C5H5CoN5O3(001) slab (P-1), terminated by H over HO, from the bulk band edges by r2SCAN+rVV10 -> surface EA 3.57 eV
Pt5BaGe2 (Immm) by r2SCAN meta-GGA -> modulus of elasticity in shear 57 GPa, Young's modulus E 150 GPa
Cu5Nb3Ti2 (P4/mmm) by DFT (PBEsol) -> N(E) within ~0.2 eV of E_F 0.970 states/eV per atom
Tb6CrTe2 (P-62m), (21-30) surface by r2SCAN meta-GGA -> surface energy per unit area 0.81 J m⁻²
cotunnite HfO2 (Pnma), at 300 K by r2SCAN meta-GGA -> frequency below which phonons contribute 50% of κ_L 93 cm-1, frequency below which phonons contribute 90% of κ_L 365 cm-1
Ac2Ce2O7 (Fd-3m) by r2SCAN meta-GGA -> DOS effective mass m_d* of the conduction band 33 m_e, effective DOS N_c (T = 300 K) 4.7e+21 per cm³, ΔE to next CB 0.00 eV, valence-band hole effective mass 5.6 m_e, hole DOS mass m_dh 15 m_e, hole effective density of states (Nv) at room temperature 1.4e+21 per cm³
RhDyGe (Pnma) by r2SCAN meta-GGA -> wavelength of the reflectance dip 650 nm, dip reflectance 42 %
PtSnTiS6 (R3), 2D sheet, 2L by HSE06+D3 -> cleavage energy E_cl 0.26 J m⁻²